In the laboratory, CeCu2Si2 (C/T extrapolated to 0 K) shows a Sommerfeld coefficient of 1000 mJ/(mol K²).
In the laboratory, Ga shows a Sommerfeld coefficient of 0.6 mJ/(mol K²).
According to lab measurements, Ni (low temperature) has a Sommerfeld coefficient of 7 mJ/(mol K²).
In the laboratory, Zn shows a Sommerfeld coefficient of 0.64 mJ/(mol K²).
In the laboratory, CeAl3 (hexagonal) shows a Sommerfeld coefficient of 1600 mJ/(mol K²).
In the laboratory, URu2Si2 (polycrystal, antiferromagnetic state, fit over 3-9 K including T^3 lnT term) shows a Sommerfeld coefficient of 60 mJ/(mol K²).
According to lab measurements, LaTe (Fm-3m, NaCl type, separated from specific heat at medium temperatures) has a Sommerfeld coefficient of 5.2 mJ/(mol K²).
In the laboratory, Fe (α) shows a Sommerfeld coefficient of 5 mJ/(mol K²).
In the laboratory, LaRhSb shows a Sommerfeld coefficient of 7.7 mJ/(mol K²).
According to lab measurements, Y2Fe14B has a Sommerfeld coefficient of 86 mJ/(mol K²).
According to lab measurements, Nb0.055Mo0.301Re0.187Ru0.383Rh0.074 (hcp) has a Sommerfeld coefficient of 3.9 mJ/(mol K²).
According to lab measurements, EuPt4Ge12 (Im-3, filled skutterudite) has a Sommerfeld coefficient of 219 mJ/(mol K²).
According to lab measurements, NiS1.5Se0.5 (metallic, near metal-insulator transition, x approximate) has a Sommerfeld coefficient of 30 mJ/(mol K²).
According to lab measurements, CePt3Si (normal state, extrapolated from antiferromagnetic region, zero field) has a Sommerfeld coefficient of 390 mJ/(mol K²).
According to lab measurements, Mo0.59C0.41 (Fm-3m, polycrystal, alpha-MoC1-x, B1 (NaCl type), contains a little eta-MoC1-x; from entropy balance) has a Sommerfeld coefficient of 2.6 mJ/(mol K²).
In the laboratory, FeBe2 shows a Sommerfeld coefficient of 4.3 mJ/(mol K²).